Computed values

When Ru<sub>5</sub>Co<sub>3</sub>Ni<sub>2</sub> (space group Amm2, No. 38) (Amm2-type order, 30% pairs of dissimilar atoms) is calculated with OFR2 (remark: doubtful: it includes the strain energy of another functional's geometry), the relative energy vs. the Amm2 ordering with 60% heteroatomic pairs is -5.568 meV/atom.